First-principles data

1. KO₃Br in No. 160, (0001)-plane biaxial strain: +3.6%, cell clamped out of plane: DFT-PBEsol electron effective mass m* 0.73 m_0
2. YbAs₂O₄Cl in No. 30: DFT (r2SCAN) calculated VBM–CBM gap 0.00 eV